Calculated properties

| crystal | symmetry | method | remark | result |
|---|---|---|---|---|
| V2O2(AsO4) | P212121 | r2SCAN+U | the magnetic order is undecided | magnetic moment 3.00 μB/formula unit |
| NpPd₂Ge₂ (neptunium palladium germanide) | No. 139 | mBEEF | other calculations of this phase find no net moment | total spin moment 4.02 μB per formula unit |
| Co7RuNi2 | P3m1 | DFT (PBEsol) | another spin order may be lower | net magnetic moment 11.86 μB/formula unit |
| WMn₂B₄ (tungsten manganese boride) | No. 71 | DFT-LDA | - | net magnetic moment 3.24 μB/formula unit |
| Sr₂FeTaO₆ (strontium iron tantalum oxide) | No. 225 | hybrid DFT (HSE06) | not the ground state | total magnetic moment 5.0 μB/formula unit |
| MnCo2Sn3 | Cmmm | DFT (r2SCAN) | other calculations of this phase find no net moment | net moment per formula unit 4.53 μB |
| Li₂Al₂SeSCl₄ | No. 3 | r2SCAN+rVV10 | - | M_tot per f.u. 0.00 Bohr magnetons |
| Ni2MnGe | I4/mmm | DFT (r2SCAN) | - | magnetic moment per formula unit 4.86 μB |
| Ba₄Hg₃ intermetallic | No. 220 | DFT (PBE) | - | total magnetic moment 0.00 μB/formula unit |
| K₂RuCl₃Br₃ | No. 160 | DFT-LDA | another spin order may be lower | magnetic moment 2.00 μB/formula unit |
| Sc₅ZrZn₃ intermetallic | No. 193 | DFT (r2SCAN) | - | magnetic moment per formula unit 0.00 μB |
| BaSr₂NiO₄ (barium strontium nickel oxide) | No. 15 | DFT (PBEsol) | another spin order may be lower | total spin moment 2.0 μB per formula unit |